Calculated properties

Formula & Space group & Method & Remark & Result \\
\hline
MoP$_2$O$_7$ & Pa-3, #205 & r2SCAN+U & - & unit cell volume (Z = 4) 568.0 Å³ \\
GaAl2BN4 & Pm & MACE-MPA-0+D3(BJ) (machine-learned potential) & - & unit cell volume (Z = 1) 75.68 Å³ \\
PbCdCs$_2$O$_4$ & P1, #1 & MACE-MPA-0 (machine-learned potential) & - & unit cell volume 451.7 Å³; number of formula units Z 3 \\
WTiNa$_2$O$_4$ & Pmma, #51 & r2SCAN & - & unit cell volume (Z = 2) 163.5 Å³ \\
TiCrC2 & P4/mmm & LDA & not the ground state; doubtful & unit cell volume (4 atoms) 35.09 Å³; volume per atom 8.773 Å³ \\
GeSeTe & Immm, #71 & r2SCAN+D3(BJ) & - & unit cell volume (Z = 4) 361.1 Å³; volume per atom 30.09 Å³ \\
Mn3Co3Pt2Ni2 & P4mm & MACE-MPA-0 (machine-learned potential) & - & unit cell volume (Z = 1) 125.4 Å³ \\
GaZnHf$_2$ & P4/mmm, #123 & r2SCAN & - & unit cell volume (Z = 1) 71.40 Å³ \\
Mn$_2$CaSrP$_4$ & Amm2, #38 & r2SCAN & - & unit cell volume 655.7 Å³; number of formula units Z 4 \\
Sc2TiN3 & Immm & PBEsol & - & unit cell volume 124.8 Å³; number of formula units Z 2 \\
RbRhF6 & R-3m & LDA & - & unit cell volume (hexagonal axes) 341.5 Å³; number of formula units Z 3 \\
In2GaP3 & I-4m2 & PET-OMAD-S (machine-learned potential) & - & unit cell volume 282.8 Å³; number of atoms in the cell 12; volume per atom 23.57 Å³ \\
AgCoV3O8 & Cm & PBE+U & - & unit cell volume 296.9 Å³; number of atoms in the cell 26; volume per atom 11.42 Å³ \\
HgPb$_2$S$_3$ & C2/m, #12 & PBEsol & - & unit cell volume 293.6 Å³; number of atoms in the cell 12; volume per atom 24.47 Å³ \\
La2ThSnSe3 & Cc & r2SCAN+rVV10 & - & unit cell volume 767.2 Å³; number of atoms in the cell 28; volume per atom 27.40 Å³ \\
La$_3$Si$_6$N$_{11}$ & P4bm, #100 & r2SCAN & - & unit cell volume 504.4 Å³; number of atoms in the cell 40; volume per atom 12.61 Å³ \\